Calculated properties

| formula | symmetry | functional | result |
|---|---|---|---|
| tetragonal RbO$_2$ | I4/mmm, no. 139 | DFT (r2SCAN) | unit cell volume 115.0 Å³; number of atoms in the cell 6 |
| monoclinic P$_2$Se$_3$ | P2$_1$/c, no. 14 | PBE+D3(BJ) | cell volume (Z = 4) 491.3 Å³ |
| antifluorite Li$_2$Se | Fm$\bar{3}$m, no. 225 | PET-MAD-S 1.6 (machine-learned potential) | unit cell volume (Z = 4) 214.4 Å³; volume per atom 17.86 Å³ |
| tetragonal La$_2$ZnGa$_3$Al$_4$ | P$\bar{4}$m2, no. 115 | DFT (r2SCAN) | unit cell volume (Z = 1) 203.2 Å³; volume per atom 20.32 Å³ |
| tetragonal ordered Ta$_{0.5}$Nb$_{0.5}$Mo$_3$ | P4/mmm, no. 123 | hybrid DFT (HSE06) | cell volume V (8 atoms) 127.3 Å³ |
| tetragonal Gd$_2$Ni$_2$In | P4/mbm, no. 127 | MACE-MPA-0 (machine-learned potential) | unit cell volume (Z = 2) 206.3 Å³ |
| tetragonal Pt$_2$Pd$_2$SiGe | P4mm, no. 99 | DFT (r2SCAN) | cell volume 93.11 Å³; number of formula units Z 1; volume per atom 15.52 Å³ |
| TaW2Ti | Pm | PET-OMAD-S (machine-learned potential) | cell volume 64.53 Å³; number of formula units Z 1 |
| tetragonal CaAgSeF | P4/nmm, no. 129 | r2SCAN+rVV10 | volume of the unit cell (8 atoms) 144.4 Å³ |
| tetragonal MgIrGa | I4mm, no. 107 | PET-OMat-S (machine-learned potential) | cell volume 93.60 Å³; number of formula units Z 2 |
| rhombohedral Sn$_3$PtS$_8$ | R$\bar{3}$m, no. 166 | DFT-PBEsol | cell volume (hexagonal axes, 36 atoms) 811.0 Å³; volume per atom 22.53 Å³ |
| trigonal Na$_2$BaMgV$_2$O$_8$ | P$\bar{3}$, no. 147 | DFT (r2SCAN) | unit cell volume 186.1 Å³; number of atoms in the cell 14; volume per atom 13.29 Å³ |
| rhombohedral K$_4$ZnP$_2$ | R$\bar{3}$m, no. 166 | DFT-PBE | unit cell volume (hexagonal axes, Z = 3) 727.9 Å³ |
| rhombohedral LaBiAl$_2$O$_6$ | R32, no. 155 | revPBE | volume of the conventional unit cell (hexagonal axes, Z = 3) 341.6 Å³; volume per atom 11.39 Å³ |
| rhombohedral GaScO$_3$ | R3c, no. 161 | SevenNet-0 (machine-learned potential) | cell volume (hexagonal axes) 329.4 Å³; number of atoms in the cell 30; volume per atom 10.98 Å³ |
| monoclinic Li$_3$TlCl$_6$ | C2/m, no. 12 | DFT (r2SCAN) | unit cell volume 439.4 Å³; number of formula units Z 2 |